Computed values

According to r2SCAN+U, monoclinic ZnCoF4 (space group P21/c) has a rms displacement at 298 K (Zn, a) of 0.085 Å, a rms displacement at 298 K (Zn, b) of 0.090 Å, a rms displacement at 298 K (Zn, c) of 0.085 Å, a rms displacement at 298 K (Co, a) of 0.082 Å, a rms displacement at 298 K (Co, b) of 0.085 Å and a rms displacement at 298 K (Co, c) of 0.082 Å.
At the r²SCAN level, Ca2ZnMoO6 (space group P21/c) shows a rms displacement at 298 K (Ca, a) of 0.088 Å, a rms displacement at 298 K (Ca, b) of 0.083 Å, a rms displacement at 298 K (Ca, c) of 0.090 Å, a rms displacement at 298 K (Zn, a) of 0.083 Å, a rms displacement at 298 K (Zn, b) of 0.080 Å and a rms displacement at 298 K (Zn, c) of 0.076 Å.
At the r2SCAN+U level, tetragonal CaZnNiF6 (space group P42nm) shows a rms displacement at 298 K (Ca, c) of 0.085 Å, a rms displacement at 298 K (Ca, perpendicular to c) of 0.102 Å, a rms displacement at 298 K (Zn, c) of 0.079 Å, a rms displacement at 298 K (Zn, perpendicular to c) of 0.092 Å, a rms displacement at 298 K (Ni, c) of 0.076 Å and a rms displacement at 298 K (Ni, perpendicular to c) of 0.084 Å.
According to r²SCAN, Mg3CrN4 (space group Pmn21) has a rms displacement at 298 K (N, a) of 0.074 Å, a rms displacement at 298 K (N, b) of 0.075 Å and a rms displacement at 298 K (N, c) of 0.081 Å.